{"formula": "kappa-gallia", "sg": "Pna2₁, No. 33", "xc": "DFT-r2SCAN", "remark": "signs depend on the cell's orientation", "piezoelectric stress coefficient e15 [C m⁻²]": 0.80, "piezoelectric stress coefficient e24 [C m⁻²]": 0.23, "piezoelectric stress coefficient e31 [C m⁻²]": 0.09, "piezoelectric stress coefficient e32 [C m⁻²]": -0.42, "piezoelectric stress coefficient e33 [C m⁻²]": 0.90}
{"formula": "rock-salt lead(II) telluride", "sg": "Fm3̄m, No. 225", "case": "Te vacancy", "xc": "r²SCAN+rVV10 with HSE06 band edges", "remark": "further charges may be stable", "spectral width of the emission at room temperature (h⁺ capture, initial q = 0) [eV]": 0.27}
{"formula": "ThVN₃", "sg": "P1, No. 1", "xc": "DFT-r2SCAN", "E above hull [meV atom⁻¹]": 0.0, "energy of cohesion [eV atom⁻¹]": 6.49, "ρ [g/cc]": 9.04, "formation energy E_f calculated with spin–orbit coupling (SOC) [eV atom⁻¹]": -1.492}
{"formula": "Rb₃Mn₂Br₈", "sg": "R3̄m, No. 166", "xc": "r²SCAN+U+rVV10", "n(Rb 4p) per atom summed over filled states": 6.0, "centre of gravity of the occupied Rb 4p states with respect to the Fermi energy [eV]": -9.76, "n(Mn 3d) per atom summed over filled states": 5.2, "centre of gravity of the occupied Mn 3d states with respect to the Fermi energy [eV]": -3.21, "n(Br 4p) per atom summed over filled states": 5.6, "centre of gravity of the occupied Br 4p states with respect to the Fermi energy [eV]": -1.71}